PET-OMat-S+D3(BJ) (machine-learned potential) gives WMoSSe$_3$ (P2$_1$/m) a bulk elastic modulus of 54 GPa.
DFT-HSE06 gives CuAlTeSe (Cc) a theoretical lowest direct bandgap of 2.22 eV and a theoretical energy gap including spin-orbit interaction of 2.11 eV.
DFT-PBEsol predicts that LiNiMo$_2$N$_4$ (102) (Pbcm) has an E$_{surf}$ of 1.89 J/m^2.
r2SCAN+U+rVV10 predicts that Cu$_2$NpI$_6$ (C2/m) has an average Bader volume of Cu of 15.6 Å^3, an average Bader volume of Np of 22.0 Å^3 and an average Bader volume of I of 45.7 Å^3.
DFT-r2SCAN gives L12 TaRh$_3$ a principal EFG component V$_{zz}$ at the Ta site of 0.00 ×10²¹ V/m², a principal EFG component V$_{zz}$ at the Rh site of -3.17 ×10²¹ V/m² and a rhodium electric field gradient (EFG) asymmetry parameter of 0.00.
DFT-r2SCAN gives MnNi$_{12}$Ga$_3$ (P4/mmm) a saturation magnetisation μ_0M_s of 0.55 T and a P(E$_F$) of -33 %.
r2SCAN+rVV10 gives La6PtP2Se3 (C2/m) a La–P nearest-neighbor distance of 2.96 Å, a La–Pt nearest-neighbor distance of 2.96 Å and a La–Se nearest-neighbor distance of 3.05 Å.
r2SCAN+D3(BJ) predicts that HfRuIBr$_5$ (Cm) has a theoretical band gap of 1.68 eV.
DFT-r2SCAN gives Sc5Pt2Sb (I4/mcm) a rigidity modulus of 24 GPa and a Young's modulus of 67 GPa.
r2SCAN+rVV10 gives TeSO$_5$ (P$\bar{1}$) a Bader partial charge averaged over Te sites of 2.61 e, a Bader partial charge averaged over S sites of 4.05 e and a Bader partial charge averaged over O sites of -1.33 e.
r2SCAN with HSE06 band edges predicts that a Zr dopant on a Sc site in La$_2$ScAlO$_6$ (P2$_1$/c) (in the growth that favours it most) (remark: further charges may be stable) has a defect formation energy of the +1 charge state for E$_F$ at the valence band edge of -3.96 eV and a defect formation energy of the -1 charge state for E$_F$ at the valence band edge of 6.94 eV.
DFT-PBEsol predicts that Cs6RbKCu4P4 (Cm) has an average nearest-neighbor distance at the 2-coordinate Cu site of 2.217 Å.